Calculated properties

We ran r2SCAN meta-GGA on rhombohedral Hf4N3 [R-3m, #166] and found that its theoretical Eg is 0.00 eV.
When LaSnO [P4/nmm] is calculated with Eliashberg theory (on r2SCAN's linear response, with PBEsol's spin-orbit correction), the Sommerfeld constant from r2SCAN with any spin-orbit coupling correction included is 2.48 mJ/(mol K²), the anisotropic Eliashberg Tc (r2SCAN, with any spin-orbit correction) is 3.0 K, the electron-phonon coupling strength is 0.62, the isotropic Eliashberg Tc is 1.5 K, the spread of the SC gap Δ(k) over the FS (r2SCAN, incl. any SOC correction) is 157 % and the intrinsic London penetration depth from r²SCAN, with any correction for spin-orbit coupling is 58 nm.